r2SCAN with HSE06 band edges predicts that C incorporated on the P sublattice (C(P)) in BNa3P2 (space group P2_1/c, no. 14) (Wyckoff site 4e at 0.45, 0.06, 0.73, growth conditions giving the lowest defect formation energy) (remark: further charges may be stable) has a formation energy with Fermi level in mid gap of 1.97 eV.